- δ-AuSn: rVV10 volume of the conventional unit cell (Z = 2) 98.84 Å³
- W₃Al (Pm3̄n, no. 223): WC volume of the conventional unit cell 122.3 Å³, number of atoms in the cell 8
- Zn₂SbPI₂ (Pm, no. 6): DFT-LDA volume of the conventional unit cell 170.8 Å³, number of atoms in the cell 6
- SrPbH2O2ClBr (P3m1): hybrid DFT (HSE06) volume of the conventional unit cell 157.4 Å³, number of atoms in the cell 8
- AuZn (Pmma, no. 51): hybrid DFT (HSE06) (remark: doubtful) volume of the conventional unit cell 63.40 Å³, number of atoms in the cell 4, volume per atom 15.85 Å³
- Al2VBr8 (C2/c): r2SCAN+U+rVV10 volume of the conventional unit cell (Z = 4) 1315 Å³, volume per atom 29.89 Å³
- BaLi₄Sb₂ (R3̄m, no. 166): DFT (r2SCAN) volume of the conventional unit cell (hexagonal axes, Z = 3) 521.4 Å³
- GdAl₂Ge₂ (P3̄m1, no. 164): DFT (r2SCAN) volume of the conventional unit cell 105.0 Å³, number of formula units Z 1
- MnFe₃Al (P2₁/c, no. 14): DFT (r2SCAN) volume of the conventional unit cell 251.8 Å³, number of formula units Z 4
- KYIn2I6 (R3): hybrid DFT (HSE06) volume of the conventional unit cell (hexagonal axes, 30 atoms) 1438 Å³
- YRuGeSi₂ (Fmm2, no. 42): hybrid DFT (HSE06) volume of the conventional unit cell 348.0 Å³, number of atoms in the cell 20
- Li₃CuF₆ (P2₁/c, no. 14): DFT (r2SCAN) volume of the conventional unit cell (20 atoms) 188.4 Å³
- Sr₂BiTaO₆ (C2/m, no. 12): DFT (r2SCAN) volume of the conventional unit cell (20 atoms) 295.6 Å³
- Na₂Ti(BO₃)₂ (R3̄m, no. 166): r2SCAN+rVV10 volume of the conventional unit cell (hexagonal axes, 33 atoms) 341.2 Å³, volume per atom 10.34 Å³
- CoGaSb₂ (P1̄, no. 2): r2SCAN+rVV10 volume of the conventional unit cell 339.8 Å³, number of atoms in the cell 16, volume per atom 21.24 Å³
- Zn₂TeSe (Cm, no. 8): MACE-MPA-0 (machine-learned potential) (remark: doubtful: this method may have relaxed the cell to another structure than the given one) volume of the conventional unit cell (16 atoms) 495.6 Å³, volume per atom 30.98 Å³
- wurtzite gallium phosphide (P6₃mc, no. 186): DFT-LDA volume of the conventional unit cell 78.46 Å³, number of atoms in the cell 4
- CsCa3BiTi3Ta2O16 (P-1): DFT (r2SCAN) volume of the conventional unit cell 684.8 Å³, number of atoms in the cell 52
- MnHgTe₂ (R3̄m, no. 166): DFT (PBEsol) volume of the conventional unit cell (hexagonal axes, Z = 3) 295.9 Å³
- Fe₂Pd (Fd3̄m, no. 227): optB86b-vdW volume of the conventional unit cell (24 atoms) 300.6 Å³
- SrZrPbO5 (P-1): DFT (r2SCAN) volume of the conventional unit cell (16 atoms) 246.1 Å³, volume per atom 15.38 Å³
- LiAgCuTe2 (C2/m): DFT (PBEsol) volume of the conventional unit cell 252.9 Å³, number of atoms in the cell 10, volume per atom 25.29 Å³
- SrCd₂C₃N₆ (C2/m, no. 12): DFT (PBEsol) volume of the conventional unit cell (Z = 2) 340.0 Å³
- Rh₃Al₄ (R3̄m, no. 166): SevenNet-l3i5 (machine-learned potential) volume of the conventional unit cell (hexagonal axes, 21 atoms) 315.1 Å³